According to r2SCAN, aluminium niobate (space group Cmcm) has an incompressibility of 106 GPa.

At the MACE-MPA-0 (machine-learned potential) level, intermetallic NiPdTi2 (space group Pm) (remark: doubtful) shows an incompressibility of 138 GPa.